CuUCl6 [C2/m]; r2SCAN+rVV10; effective mass of holes at an angle of 2° to [101] 0.74 m_e; b-axis hole effective mass 9.2 m_e
SrMoSiO6 [Pc]; DFT-r2SCAN; volume per atom 14.1 Å^3/atom
monoclinic EuFe4Cm3O12 [Pm, No. 6]; r2SCAN+U; b-axis hole effective mass 4.5 m_e; hole effective mass at 12° from the a* axis 6.9 m_e; mh at 12° to [001] 7.9 m_e
smithsonite (zinc carbonate) [R-3c, No. 167]; optB86b-vdW; theoretical density 4.40 g/cm3; energy above the convex hull of competing phases -91 meV per atom [observed: density 4.3 g/cm³ (smithsonite)]
sillenite bismuth silicon oxide, P at the Si position; DD-RSH-CAM; (0/+) CTL above the VBM 4.27 eV; (0/+) CTL below the CBM 0.00 eV
rhombohedral MgNiO3 [R-3, No. 148]; r2SCAN+U; mean Bader charge on magnesium atoms 1.75 e; mean Bader charge on nickel atoms 1.57 e; mean Bader charge on oxygen atoms -1.11 e
monoclinic AgSnO(AsO4) [C2/c, No. 15], missing As atom, in equilibrium with the phases into which the crystal would decompose; r2SCAN with HSE06 band edges (remark: further charges may be stable); defect formation energy at the valence band maximum (q = +1) 6.37 eV; defect formation energy at the valence band maximum (q = 0) 6.77 eV; defect formation energy at the valence band maximum (q = -1) 7.79 eV; defect formation energy at the valence band maximum (q = -2) 8.70 eV; defect formation energy at the valence band maximum (q = -3) 11.00 eV; defect formation energy at the valence band maximum (q = -4) 13.89 eV
hexagonal Dy3CuGeSe7 [P6_3, No. 173], missing Se atom, site 6c at 0.09 0.57 0.75; DFT-HSE06 (remark: further charges may be stable; 4f levels left out); (0/2+) CTL above the VBM 0.64 eV; (0/2+) CTL below the CBM 1.39 eV